First-principles data

formula, space group, system, theory, remark, result, experiment
BaCaNi2Si2, P4mm, -, r²SCAN+rVV10, -, volume 22.7 Å³ per atom, -
CdH3SI3, Pm, -, r²SCAN shifted to the HSE06 gap + SOC, -, principal refractive index at 589 nm (6° from a) 2.02; RI at 589 nm (along b) 2.11; 589 nm index of refraction with vibration direction nearly normal to (001) 2.17, -
SrCa15Cu16O32, I4/mmm, -, r²SCAN+U, -, shear modulus μ 74 GPa; Young modulus 188 GPa, -
ZnBeTe2, Pmn21, temp. 600 K, r²SCAN+rVV10, -, κph ∥ a 8.6 W/m-K; phonon thermal conductivity along b 7.6 W/m-K; lattice thermal conductivity along the c axis 7.6 W/m-K, -
Na4Li5(BO3)3, C2/c, -, r²SCAN, -, shear modulus μ 29.7 GPa; Young modulus 78.0 GPa; transverse contraction ratio 0.31; calculated density 2.41 g/cm^3; bulk modulus (K) 68.3 GPa; universal elastic anisotropy index 1.3, "density 2.37 g/cm³ (single crystal, directly measured density)"
CeRuSbO, P4/nmm, -, MACE-MPA-0 (machine-learned potential), -, elastic stiffness coefficient c44 64.11 GPa; Poisson's ratio from the Hill-averaged bulk and shear moduli 0.279; polycrystalline longitudinal sound velocity 4.481 km s⁻¹; transverse elastic wave velocity in the polycrystal 2.483 km s⁻¹; Debye temperature ΘD from the average sound velocity 310.0 K, -
AuSe, C2/m, -, rVV10, -, computed electronic band gap 0.00 eV, "band gap 0.7 eV (β, bulk)"
KAuCl4, P21/c, -, r²SCAN+rVV10, -, 44 component of the elastic stiffness tensor in Voigt notation 5.3 GPa; 55 component of the elastic stiffness tensor in Voigt notation 4.9 GPa; 66 component of the elastic stiffness tensor in Voigt notation 8.3 GPa; 15 component of the elastic stiffness tensor in Voigt notation -0.7 GPa; 25 component of the elastic stiffness tensor in Voigt notation -0.8 GPa; 35 component of the elastic stiffness tensor in Voigt notation 2.6 GPa, -
Ag2InGa2, P63/mmc, -, r²SCAN, -, Ga 4s orbital occupancy per atom 1.3; centroid of the occupied Ga 4s PDOS (EF = 0) -6.03 eV; Ga 4p orbital occupancy per atom 2.1; centroid of the occupied Ga 4p PDOS (EF = 0) -3.21 eV, -
Cs2Pd(N3)4, P21/c, -, r²SCAN, -, Cs 5p orbital occupancy per atom 6.0; centroid of the occupied Cs 5p PDOS (E_VBM = 0) -7.34 eV; Pd 4d orbital occupancy per atom 8.8; centroid of the occupied Pd 4d PDOS (E_VBM = 0) -1.83 eV; N 2p orbital occupancy per atom 3.2; centroid of the occupied N 2p PDOS (E_VBM = 0) -4.90 eV, -
Bi(0001) on Li2O(111) (antifluorite structure), -, -, r²SCAN+rVV10 with HSE06 band edges, -, φBn 5.18 eV, -
Ba3AlSb3, Cmce, -, HSE06 + SOC, -, "thermopower S (undoped, T = 900 K) -46 μV/K", -
K2HgBrCl3, R-3m, -, r²SCAN+rVV10, -, Hg–Cl nearest-neighbor distance 2.53 Å; Hg–Br nearest-neighbor distance 2.63 Å; K–Cl nearest-neighbor distance 3.06 Å, -
MgFe2B2, I4/mmm, -, PBEsol+SOC, not the ground state, mean density of states in a window of roughly ±0.2 eV centred on EF 0.490 states/eV per atom; maximum local spin moment 1.233 μB; maximum on-site orbital magnetic moment (absolute value) 0.041 μB, -
PaPuP2, R-3m, -, r²SCAN, -, color coordinate L* 67; CIE a* 10; CIELAB b* -1; CIELAB chroma C* 10, -
IBrCl2, P-1, at 4 GPa, HSE06+D3, -, softest optical mode frequency at q = 0 (negative if unstable) 57.17 1/cm, -
SrLaPt2, P21/m, -, r²SCAN, -, 11 component of the elastic stiffness tensor in Voigt notation 102 GPa; 12 component of the elastic stiffness tensor in Voigt notation 61.0 GPa; 13 component of the elastic stiffness tensor in Voigt notation 45.7 GPa; 22 component of the elastic stiffness tensor in Voigt notation 96.5 GPa; 23 component of the elastic stiffness tensor in Voigt notation 59.9 GPa; 33 component of the elastic stiffness tensor in Voigt notation 96.0 GPa, -
Bi6ZnO7(PO4)2, C2, "Zn-on-Bi antisite defect, Wyckoff position 4c at (0.03, 0.54, 0.74), growth conditions giving the defect its lowest formation energy", r²SCAN with HSE06 band edges, -, charge-state -1 formation energy (EF at the VB maximum) 3.28 eV, -
BaSr3Mo4O12, P4/nmm, -, HSE, -, computed electronic band gap 0.76 eV, -
ScMg2Pd3, Cmmm, -, r²SCAN, -, ħω_p 5.12 eV; Fermi velocity vF (rms) 6.15 ×10⁵ m/s; electrical resistivity times electron MFP 12.9 ×10⁻¹⁶ Ω m²; min. plasma freq. 3.68 eV; ħω_p (max) 5.80 eV; resistivity–mean free path product along the best axis 11.1 ×10⁻¹⁶ Ω m², -
Y8CuSe7, Fm-3m, -, r²SCAN, -, bulk modulus B 74 GPa, -
YZr2Ag, P4mm, -, r²SCAN, -, imaginary part of the interband dielectric function at 0.5 eV 61; imaginary part of the interband dielectric function at 0.75 eV 45; imaginary part of the interband dielectric function at 1 eV 45; imaginary part of the interband dielectric function at 1.25 eV 39; imaginary part of the interband dielectric function at 1.5 eV 33; imaginary part of the interband dielectric function at 2 eV 19, -
Bi2W3O10(TeO3)2, C2/c, -, r²SCAN, -, bulk modulus divided by modulus of rigidity 1.38; vl 3.82 km s⁻¹; transverse elastic wave velocity vt 2.32 km s⁻¹; average acoustic velocity 2.56 km s⁻¹; TD 317 K; κ_min 0.81 W/m-K, -
TlZnBe3F9, P-6c2, -, r²SCAN, -, E_hull 0.0 meV/atom; cohesive energy (E_coh) 4.74 eV/atom; calculated density 4.17 g/cm^3; formation energy with SOC -3.091 eV/atom, -
Ba2Sr3Ta4O15, P3m1, -, GGA-PBEsol, doubtful: the cell and its end members may not have kept one structure, Ba5Ta4O15–Sr5Ta4O15 mixing energy (P-3m1 endmembers as reference) 2.208 meV/atom, -
stannite-type Cu2HgSiTe4, -, -, r²SCAN+rVV10, without LO-TO splitting, highest phonon wavenumber at q = 0 (without LO–TO splitting) 357 1/cm, -
CaSn2S3, I4/mmm, positive charge carriers (holes), HSE06 + SOC, -, maximum S²σ/τ at 300 K 9.4 ×10¹⁰ W/(m K² s); maximum S²σ/τ at 600 K 22 ×10¹⁰ W/(m K² s); maximum S²σ/τ at 900 K 40 ×10¹⁰ W/(m K² s), -
Y4MnOS6, P63mc, -, r²SCAN shifted to the HSE06 gap, -, photon energy at which the direct absorption coefficient reaches 1 μm⁻¹ 3.26 eV; computed absorption onset relative to the band gap 0.13 eV; photon energy at which the direct absorption coefficient reaches 10 μm⁻¹ 4.10 eV; 589 nm absorption coefficient due to k-conserving transitions 0.00 per μm; theoretical maximum power conversion efficiency of a 0.5 μm thick solar cell from direct absorption 2.3 %, -
Mn5GeSi2, Amm2, -, PBEsol+DMFT at 600 K with a fixed double counting, -, share of the density of states projected onto magnetic ions at the poorer gap edge in dynamical mean-field theory (0 if there is no gap or a wide band sets it) 0.00 %; average long-lived magnetic moment of the Mn atoms from DMFT 2.28 μB, -
ZnBe8(SeO5)(SeO4)8, P1, -, HSE, -, computed Eg^SOC 4.73 eV; calculated density 3.13 g/cm^3; decomposition energy (negative if stable) 45 meV/atom, -
Pd3HgH, Pm-3m, -, r²SCAN, -, real part of the dielectric function at 633 nm -4.9; imaginary relative permittivity (2nk) at 633 nm 20, -
MnSnF4, C2/c, -, r²SCAN+U, -, 11 component of the elastic stiffness tensor in Voigt notation 126 GPa; 12 component of the elastic stiffness tensor in Voigt notation 48.5 GPa; 13 component of the elastic stiffness tensor in Voigt notation 60.1 GPa; 22 component of the elastic stiffness tensor in Voigt notation 85.6 GPa; 23 component of the elastic stiffness tensor in Voigt notation 44.7 GPa; 33 component of the elastic stiffness tensor in Voigt notation 94.4 GPa, -